Calculated properties

At the r²SCAN+rVV10 level, Cs3 Pa1 Pu3 Se8 in R3̄m, No. 166 shows a magnitude of the Pa spin magnetic moment with spin-orbit coupling of 0.84 Bohr magnetons, a magnitude of the Pu spin magnetic moment with spin-orbit coupling of 4.67 Bohr magnetons and a total spin mag. moment incl. SO coupling of 15.50 μB per formula unit. At the DFT-r2SCAN level, Cr1 Ga1 Pt6 in P4/mmm, No. 123 shows a magnitude of the Cr spin magnetic moment with spin-orbit coupling of 3.12 Bohr magnetons and a total spin mag. moment incl. SO coupling of 2.92 μB per formula unit. At the r²SCAN+rVV10 level, Ce4 Sb1 Te3 in I4/mmm, No. 139 shows a magnitude of the Ce spin magnetic moment with spin-orbit coupling of 1.11 Bohr magnetons and a total spin mag. moment incl. SO coupling of 4.81 μB per formula unit. At the DFT-r2SCAN level, 1212-type TlSr₂YCu₂O₇ shows a magnitude of the Cu spin magnetic moment with spin-orbit coupling of 0.49 Bohr magnetons. According to r²SCAN+rVV10, Cl8 Hg2 Tc1 in C2/m, No. 12 has a magnitude of the Tc spin magnetic moment with spin-orbit coupling of 2.01 Bohr magnetons. At the r²SCAN+U level, Na3 O4 Pu1 in Cmmm, No. 65 shows a magnitude of the Pu spin magnetic moment with spin-orbit coupling of 2.52 Bohr magnetons. At the r²SCAN+rVV10 level, Cs2TcICl5 in I4mm shows a magnitude of the Tc spin magnetic moment with spin-orbit coupling of 2.07 Bohr magnetons. At the r²SCAN+U+rVV10 level, Cl12 Mn3 Rb4 Sn1 in Im3̄m, No. 229 shows a magnitude of the Mn spin magnetic moment with spin-orbit coupling of 4.41 Bohr magnetons. According to DFT-r2SCAN, Cs1 Gd1 O8 W2 in P3̄m1, No. 164 has a magnitude of the Gd spin magnetic moment with spin-orbit coupling of 6.83 Bohr magnetons and a total spin mag. moment incl. SO coupling of 6.97 μB per formula unit. At the DFT-r2SCAN level, Ni1 Np3 O10 in P1̄, No. 2 shows a magnitude of the Ni spin magnetic moment with spin-orbit coupling of 1.56 Bohr magnetons. At the DFT-r2SCAN level, Y₂CmN₃ in P3̄m1, No. 164 shows a Cm-site μ_spin magnitude (incl. SO coupling) of 6.27 Bohr magnetons and a total spin mag. moment incl. SO coupling of 6.82 μB per formula unit. At the DFT-r2SCAN level, NiAs-type iron monoantimonide shows a magnitude of the Fe spin magnetic moment with spin-orbit coupling of 2.51 Bohr magnetons. According to r²SCAN+U, Fe1 Ni2 O6 Sb1 in R3, No. 146 has a magnitude of the Ni spin magnetic moment with spin-orbit coupling of 1.68 Bohr magnetons and a magnitude of the Fe spin magnetic moment with spin-orbit coupling of 3.97 Bohr magnetons. At the DFT-r2SCAN level, Ba2 O6 Pu1 Rb1 in P2₁/c, No. 14 shows a magnitude of the Pu spin magnetic moment with spin-orbit coupling of 1.08 Bohr magnetons and a total spin mag. moment incl. SO coupling of 0.97 μB per formula unit. According to r²SCAN+U, Br6 Ca1 Pu1 in R3̄, No. 148 has a magnitude of the Pu spin magnetic moment with spin-orbit coupling of 3.85 Bohr magnetons and a total spin mag. moment incl. SO coupling of 3.86 μB per formula unit. At the r²SCAN+rVV10 level, Cr1 Nb2 Te6 in C2/m, No. 12 shows a magnitude of the Cr spin magnetic moment with spin-orbit coupling of 3.09 Bohr magnetons and a magnitude of the Nb spin magnetic moment with spin-orbit coupling of 0.56 Bohr magnetons. According to DFT-r2SCAN, H2 P1 Pu1 Tc1 in Cmcm, No. 63 has a magnitude of the Pu spin magnetic moment with spin-orbit coupling of 3.98 Bohr magnetons and a total spin mag. moment incl. SO coupling of 4.57 μB per formula unit. According to DFT-r2SCAN, Pd13 Pt3 in Amm2, No. 38 has a magnitude of the Pd spin magnetic moment with spin-orbit coupling of 0.33 Bohr magnetons, a magnitude of the Pt spin magnetic moment with spin-orbit coupling of 0.38 Bohr magnetons and a total spin mag. moment incl. SO coupling of 5.22 μB per formula unit. According to r²SCAN+rVV10, Ce2 Cs2 Pu1 S6 in C2/m, No. 12 has a magnitude of the Ce spin magnetic moment with spin-orbit coupling of 0.66 Bohr magnetons, a magnitude of the Pu spin magnetic moment with spin-orbit coupling of 4.36 Bohr magnetons and a total spin mag. moment incl. SO coupling of 5.82 μB per formula unit. At the r²SCAN+rVV10 level, Ce2 S6 Tl3 Y1 in C2/m, No. 12 shows a magnitude of the Ce spin magnetic moment with spin-orbit coupling of 0.98 Bohr magnetons and a total spin mag. moment incl. SO coupling of 1.98 μB per formula unit. According to r²SCAN+U, Cl5 Pu1 Rb1 in C2/c, No. 15 has a magnitude of the Pu spin magnetic moment with spin-orbit coupling of 3.65 Bohr magnetons and a total spin mag. moment incl. SO coupling of 3.85 μB per formula unit. According to DFT-r2SCAN, Na3 Pu3 S8 V1 in R3̄m, No. 166 has a magnitude of the Pu spin magnetic moment with spin-orbit coupling of 4.33 Bohr magnetons, a magnitude of the V spin magnetic moment with spin-orbit coupling of 1.82 Bohr magnetons and a total spin mag. moment incl. SO coupling of 15.56 μB per formula unit. According to DFT-r2SCAN, NaSr2OsO6 in P-1 has a magnitude of the Os spin magnetic moment with spin-orbit coupling of 0.41 Bohr magnetons and a total spin mag. moment incl. SO coupling of 0.94 μB per formula unit. At the r²SCAN+rVV10 level, Li1 Na3 Se6 U2 in C2/m, No. 12 shows a magnitude of the U spin magnetic moment with spin-orbit coupling of 1.88 Bohr magnetons and a total spin mag. moment incl. SO coupling of 3.78 μB per formula unit. According to r²SCAN+rVV10, Ba1 Mn1 Se4 Sn2 in Cmcm, No. 63 has a magnitude of the Mn spin magnetic moment with spin-orbit coupling of 4.16 Bohr magnetons. At the DFT-r2SCAN level, K2 Np3 O14 Te2 in P1̄, No. 2 shows a magnitude of the Np spin magnetic moment with spin-orbit coupling of 0.75 Bohr magnetons. At the r²SCAN+U level, Tl4WF7 in C2/m shows a magnitude of the W spin magnetic moment with spin-orbit coupling of 1.47 Bohr magnetons. According to DFT-r2SCAN, TlAc2PuO8 in P2/m has a magnitude of the Pu spin magnetic moment with spin-orbit coupling of 1.05 Bohr magnetons. According to DFT-r2SCAN, Y2NiPt3Ga4 in P-4m2 has a magnitude of the Ni spin magnetic moment with spin-orbit coupling of 0.45 Bohr magnetons. At the DFT-r2SCAN level, Ir8 La1 Sr3 in R3m, No. 160 shows a magnitude of the Ir spin magnetic moment with spin-orbit coupling of 0.07 Bohr magnetons and a total spin mag. moment incl. SO coupling of 0.56 μB per formula unit. At the DFT-r2SCAN level, As1 Fe1 N1 Pa1 in P4/nmm, No. 129 shows a magnitude of the Fe spin magnetic moment with spin-orbit coupling of 2.94 Bohr magnetons and a total spin mag. moment incl. SO coupling of 2.99 μB per formula unit. At the DFT-r2SCAN level, Ag3 Am1 S3 in R3̄, No. 148 shows a magnitude of the Am spin magnetic moment with spin-orbit coupling of 5.76 Bohr magnetons and a total spin mag. moment incl. SO coupling of 5.85 μB per formula unit.